When Y5Ru2Bi [I4/mcm] is calculated with r²SCAN, the Y 4d partial density of states at the Fermi level per eV per Y atom is 0.85, the Ru 4d partial density of states at the Fermi level per eV per Ru atom is 0.58, the Bi 6s partial density of states at the Fermi level per eV per Bi atom is 0.015 and the Bi 6p partial density of states at the Fermi level per eV per Bi atom is 0.26.

We ran r²SCAN on tetragonal IrPtAl2 intermetallic [P4/mmm, No. 123] and found that its Pt 5d partial density of states at the Fermi level per eV per Pt atom is 0.18, its Ir 5d partial density of states at the Fermi level per eV per Ir atom is 0.49 and its Al 3p partial density of states at the Fermi level per eV per Al atom is 0.16.

When beta-Mg17Al12 is calculated with r²SCAN, the Al 3p partial density of states at the Fermi level per eV per Al atom is 0.33.

We ran r²SCAN on FeCoPd2 [Cm] and found that its Fe 3d partial density of states at the Fermi level per eV per Fe atom is 0.30, its Co 3d partial density of states at the Fermi level per eV per Co atom is 0.75 and its Pd 4d partial density of states at the Fermi level per eV per Pd atom is 0.24.

We ran r²SCAN on hexagonal scandium iridium antimonide Sc6IrSb2 [P-62m, No. 189] and found that its Sc 3d partial density of states at the Fermi level per eV per Sc atom is 0.68, its Ir 5d partial density of states at the Fermi level per eV per Ir atom is 0.24, its Sb 5s partial density of states at the Fermi level per eV per Sb atom is 0.008 and its Sb 5p partial density of states at the Fermi level per eV per Sb atom is 0.058.

When La3Cu4Zn4 [Immm] is calculated with r²SCAN, the La 5d partial density of states at the Fermi level per eV per La atom is 1.27, the La 4f partial density of states at the Fermi level per eV per La atom is 0.14, the Cu 3d partial density of states at the Fermi level per eV per Cu atom is 0.080 and the Zn 3d partial density of states at the Fermi level per eV per Zn atom is 0.010.

We ran r²SCAN on Cr4PtGa17 [F-43m] and found that its Cr 3d partial density of states at the Fermi level per eV per Cr atom is 1.16, its Pt 5d partial density of states at the Fermi level per eV per Pt atom is 0.084, its Ga 4s partial density of states at the Fermi level per eV per Ga atom is 0.025 and its Ga 4p partial density of states at the Fermi level per eV per Ga atom is 0.16.

We ran r²SCAN on tetragonal ScRh2Zn intermetallic [P4/mmm, No. 123] and found that its Sc 3d partial density of states at the Fermi level per eV per Sc atom is 0.19, its Rh 4d partial density of states at the Fermi level per eV per Rh atom is 0.36 and its Zn 3d partial density of states at the Fermi level per eV per Zn atom is 0.010.

When Eu2GaO3F [P4/nmm] is calculated with r²SCAN, the Eu 5d partial density of states at the Fermi level per eV per Eu atom is 0.006, the Eu 4f partial density of states at the Fermi level per eV per Eu atom is 0.75, the Ga 4s partial density of states at the Fermi level per eV per Ga atom is 0.005, the Ga 4p partial density of states at the Fermi level per eV per Ga atom is 0.001, the O 2p partial density of states at the Fermi level per eV per O atom is 0.007 and the F 2p partial density of states at the Fermi level per eV per F atom is 0.003.

When rhombohedral Mg4Pt2Au intermetallic [R-3m, No. 166] is calculated with r²SCAN, the Pt 5d partial density of states at the Fermi level per eV per Pt atom is 0.16 and the Au 5d partial density of states at the Fermi level per eV per Au atom is 0.044.

We ran r²SCAN on rhombohedral Lu13Ni6In intermetallic [R-3m, No. 166] and found that its Lu 5d partial density of states at the Fermi level per eV per Lu atom is 1.00, its Lu 4f partial density of states at the Fermi level per eV per Lu atom is 0.004, its Ni 3d partial density of states at the Fermi level per eV per Ni atom is 0.33, its In 5s partial density of states at the Fermi level per eV per In atom is 0.018 and its In 5p partial density of states at the Fermi level per eV per In atom is 0.63.

When orthorhombic strontium nickel silicide Sr2NiSi3 [Fmmm, No. 69] is calculated with r²SCAN, the Sr 4d partial density of states at the Fermi level per eV per Sr atom is 0.32, the Ni 3d partial density of states at the Fermi level per eV per Ni atom is 0.56 and the Si 3p partial density of states at the Fermi level per eV per Si atom is 0.34.

When hexagonal Ge2 Ru3 Si1 Y3 [P-62m, No. 189] is calculated with r²SCAN, the Y 4d partial density of states at the Fermi level per eV per Y atom is 0.20, the Ru 4d partial density of states at the Fermi level per eV per Ru atom is 0.40, the Ge 4s partial density of states at the Fermi level per eV per Ge atom is 0.005, the Ge 4p partial density of states at the Fermi level per eV per Ge atom is 0.25 and the Si 3p partial density of states at the Fermi level per eV per Si atom is 0.049.

When hexagonal Zr2Co3Sn intermetallic [P63/mmc, No. 194] is calculated with r²SCAN, the Zr 4d partial density of states at the Fermi level per eV per Zr atom is 0.79, the Co 3d partial density of states at the Fermi level per eV per Co atom is 0.34, the Sn 5s partial density of states at the Fermi level per eV per Sn atom is 0.009 and the Sn 5p partial density of states at the Fermi level per eV per Sn atom is 0.11.

We ran r²SCAN on cubic Sr2ZnIn intermetallic [Fm-3m, No. 225] and found that its Sr 4d partial density of states at the Fermi level per eV per Sr atom is 0.59, its Zn 3d partial density of states at the Fermi level per eV per Zn atom is 0.008, its In 5s partial density of states at the Fermi level per eV per In atom is 0.025 and its In 5p partial density of states at the Fermi level per eV per In atom is 1.41.

We ran r²SCAN+rVV10 on monoclinic barium yttrium palladium selenide BaYPdSe3 [P21/m, No. 11] and found that its Ba 5d partial density of states at the Fermi level per eV per Ba atom is 0.043, its Y 4d partial density of states at the Fermi level per eV per Y atom is 0.061, its Pd 4d partial density of states at the Fermi level per eV per Pd atom is 0.60 and its Se 4p partial density of states at the Fermi level per eV per Se atom is 0.21.

We ran r²SCAN on cubic UNpMnFe intermetallic [F-43m, No. 216] and found that its U 6d partial density of states at the Fermi level per eV per U atom is 0.21, its U 5f partial density of states at the Fermi level per eV per U atom is 1.20, its Np 6d partial density of states at the Fermi level per eV per Np atom is 0.059, its Np 5f partial density of states at the Fermi level per eV per Np atom is 1.12, its Mn 3d partial density of states at the Fermi level per eV per Mn atom is 0.65 and its Fe 3d partial density of states at the Fermi level per eV per Fe atom is 0.88.

When cubic titanium platinum oxide Ti4Pt2O [Fd-3m, No. 227] is calculated with r²SCAN, the Ti 3d partial density of states at the Fermi level per eV per Ti atom is 1.09, the Pt 5d partial density of states at the Fermi level per eV per Pt atom is 0.34 and the O 2p partial density of states at the Fermi level per eV per O atom is 0.037.

We ran r²SCAN on tetragonal CaRhPdGa2 intermetallic [I-4m2, No. 119] and found that its Ca 3d partial density of states at the Fermi level per eV per Ca atom is 0.32, its Rh 4d partial density of states at the Fermi level per eV per Rh atom is 0.39, its Pd 4d partial density of states at the Fermi level per eV per Pd atom is 0.12, its Ga 4s partial density of states at the Fermi level per eV per Ga atom is 0.058 and its Ga 4p partial density of states at the Fermi level per eV per Ga atom is 0.38.

We ran r²SCAN on monoclinic calcium gold nitride Ca6AuN3 [P21/m, No. 11] and found that its Ca 3d partial density of states at the Fermi level per eV per Ca atom is 0.23, its Au 5d partial density of states at the Fermi level per eV per Au atom is 0.029 and its N 2p partial density of states at the Fermi level per eV per N atom is 0.12.

We ran r²SCAN on tetragonal Mg5Ag4Al4 intermetallic [I4/m, No. 87] and found that its Ag 4d partial density of states at the Fermi level per eV per Ag atom is 0.042 and its Al 3p partial density of states at the Fermi level per eV per Al atom is 0.35.

We ran r²SCAN on rhombohedral La2Ni16Al intermetallic [R3m, No. 160] and found that its La 5d partial density of states at the Fermi level per eV per La atom is 0.29, its La 4f partial density of states at the Fermi level per eV per La atom is 0.044, its Ni 3d partial density of states at the Fermi level per eV per Ni atom is 0.99 and its Al 3p partial density of states at the Fermi level per eV per Al atom is 0.22.

When tetragonal zirconium palladium antimonide Zr2Pd9Sb [P4/mmm, No. 123] is calculated with r²SCAN, the Zr 4d partial density of states at the Fermi level per eV per Zr atom is 0.27, the Pd 4d partial density of states at the Fermi level per eV per Pd atom is 0.17, the Sb 5s partial density of states at the Fermi level per eV per Sb atom is 0.024 and the Sb 5p partial density of states at the Fermi level per eV per Sb atom is 1.05.

When monoclinic ordered RuTe1.5Se0.5 [Pm, No. 6] is calculated with r²SCAN+rVV10, the Ru 4d partial density of states at the Fermi level per eV per Ru atom is 0.40, the Te 5s partial density of states at the Fermi level per eV per Te atom is 0.007, the Te 5p partial density of states at the Fermi level per eV per Te atom is 0.14 and the Se 4p partial density of states at the Fermi level per eV per Se atom is 0.20.